First-principles data

In3GaP3As (No. 8) | PET-MAD-S 1.6 (machine-learned potential) | unit-cell volume 398.5 Å³ | number of formula units Z 2 | volume per atom 24.90 Å³
BaHgSnTe4 (No. 43) | r2SCAN+rVV10 | volume of the conventional unit cell (Z = 32) 8508 Å³
Pt2GeSi (P21/m) | r2SCAN+rVV10 | volume of the conventional unit cell (8 atoms) 124.9 Å³
SnGe2SSeTe (No. 8) | HSE06 hybrid DFT (remark: doubtful: it relaxed to a cell whose proportions differ from the given one's by over 8%) | volume of the unit cell 639.4 Å³ | number of formula units Z 4 | volume per atom 26.64 Å³
B4Sb3P (No. 215) | PET-OMAD-S (machine-learned potential) | unit cell volume 128.0 Å³ | number of formula units Z 1
CrCu5 (Cmmm) | DFT-LDA | unit-cell volume 136.7 Å³ | number of formula units Z 2 | volume per atom 11.39 Å³
Cs2AgBiBr6 double perovskite | DFT (PBE) | cell volume (Z = 4) 1511 Å³
cubic perovskite SnTiO3 | r2SCAN+rVV10 | unit-cell volume (Z = 1) 59.61 Å³
AuPd4In3 (No. 187) | DFT (PBEsol) | unit cell volume (Z = 1) 144.9 Å³ | volume per atom 18.11 Å³
CsCl-type CaCd | DFT (PBE) | cell volume V 56.38 Å³ | number of formula units Z 1 | volume per atom 28.19 Å³
Mg4HgO5 (No. 71) | SevenNet-l3i5+D3(BJ) (machine-learned potential) | cell volume V 212.8 Å³ | number of formula units Z 2 | volume per atom 10.64 Å³
InGa (Aem2) | DFT (PBE) | cell volume V 405.2 Å³ | number of formula units Z 8
ZnAl2S4 (P-42m) | DFT-LDA | cell volume V (7 atoms) 136.2 Å³
TiCl2 (No. 42) | r2SCAN+rVV10 | unit cell volume (12 atoms) 230.9 Å³
ScGe (No. 63) | r2SCAN meta-GGA | unit cell volume (Z = 8) 325.3 Å³
Pt8Sb (No. 139) | r2SCAN meta-GGA | cell volume (18 atoms) 284.1 Å³
Cs2Ga6Ge3Te14 (No. 164) | r2SCAN+rVV10 | unit-cell volume (25 atoms) 848.5 Å³ | volume per atom 33.94 Å³
H3Cu2O3Cl (No. 166) | DFT (PBEsol) | unit-cell volume (hexagonal axes, Z = 6) 558.4 Å³
perovskite YCrO3 | r2SCAN meta-GGA (remark: not the ground state) | unit cell volume 219.8 Å³ | number of atoms in the cell 20 | volume per atom 10.99 Å³
YB3O6 (No. 2) | r2SCAN+rVV10 | volume of the unit cell (Z = 2) 202.0 Å³
LiRu2Cu (P-3m1) | r2SCAN+rVV10 | volume of the conventional unit cell 108.2 Å³ | number of atoms in the cell 8
Au2Ga2Te3Se (C2) | r2SCAN+rVV10 | cell volume V 450.9 Å³ | number of formula units Z 2
HfZrIr4Ga2 (No. 65) | HSE06 hybrid DFT | cell volume V 249.7 Å³ | number of formula units Z 2
TaAuGa2 (P4/mmm) | PET-OMat-S (machine-learned potential) | unit cell volume (4 atoms) 66.44 Å³ | volume per atom 16.61 Å³